DFT results

When Ba2TiO4 (space group P21/c) is calculated with r2SCAN, the cell volume is 497.6 Å³ and the number of atoms in the cell is 28.

When Pd$_{4}$SeS$_{7}$ (space group R3, no. 146) is calculated with SevenNet-0 (machine-learned potential), the cell volume (hexagonal axes) is 633.9 Å³ and the number of formula units Z is 3.

We ran r2SCAN+rVV10 on caesium tungstate (Cs$_{2}$WO$_{4}$) (space group C2, no. 5) and found that its unit cell volume (Z = 4) is 639.0 Å³ and its volume per atom is 22.82 Å³.

We ran PBE on silicon(IV) oxide (SiO$_{2}$) (space group P6$_{2}$22, no. 180) and found that its unit cell volume (9 atoms) is 126.2 Å³.

We ran r2SCAN+D3(BJ) on Zr$_{3}$S$_{2}$Te$_{4}$ (space group P3m1, no. 156) and found that its conventional cell volume is 252.8 Å³ and its number of formula units Z is 1.

We ran r2SCAN on Rb2NaAsF6 (space group Fm-3m) and found that its cell volume is 642.4 Å³, its number of formula units Z is 4 and its volume per atom is 16.06 Å³.

When strontium triarsenide (SrAs$_{3}$) (space group C2/m, no. 12) is calculated with N12, the volume of the conventional unit cell is 399.9 Å³, the number of atoms in the cell is 16 and the volume per atom is 24.99 Å³.

We ran MACE-MPA-0 (machine-learned potential) on CaZn$_{5}$ (space group P6/mmm, no. 191) and found that its conventional cell volume (6 atoms) is 106.1 Å³.